Computed values

compound & space group & functional & result & observed \\
\hline
Al$_{2}$FeO$_{4}$ & P1 & r2SCAN+U & E$_{hull}$ 14 meV atom⁻¹; crystallographic density D$_{x}$ 4.26 g/cm^3 & Al2FeO4 (hercynite spinel, Fd-3m): density 4.258 g/cm³ \\
C$_{10}$H$_{11}$MnO$_{3}$ & P2$_{1}$/m & r2SCAN+rVV10 & E$_{hull}$ 246 meV atom⁻¹; cohesive energy E$_{c}$ 4.86 eV per atom; crystallographic density D$_{x}$ 1.65 g/cm^3 & - \\
Sr13Rh2 & P-1 & DFT (r2SCAN) & E$_{hull}$ 6 meV atom⁻¹; cohesive energy E$_{c}$ 2.41 eV per atom; crystallographic density D$_{x}$ 3.05 g/cm^3 & - \\
RbNa$_{2}$Mn$_{3}$P$_{4}$O$_{14}$Cl & C2/c & r2SCAN+U & E$_{hull}$ 0.0 meV atom⁻¹; crystallographic density D$_{x}$ 3.37 g/cm^3 & - \\